DFT results

rhombohedral LaLuI6 (R3) was studied in hybrid DFT (HSE06), where its mean atomic volume equals 51.6 A^3/atom.

Within r2SCAN+rVV10 with HSE06 band edges, P4/mmm Ba2Nb5O9(001) deposited on F-43m BeTe(100), coincidence cell 2 (remark: this method failed a lab check: a barrier's change between two metals on one substrate) is found to have a ΦBn of 0.871 eV and a ΦBp of 1.51 eV.

Sc3Si5 on Si(001), with segregated Ge was studied in r2SCAN with HSE06 band edges (remark: this method failed its lab check), where its ΦBn equals 0.05 eV and its ΦBp equals 1.07 eV.

Within hybrid DFT (HSE06), monoclinic Cu4MgNb2Te8 (C2) is found to have a calculated band gap Eg of 1.39 eV.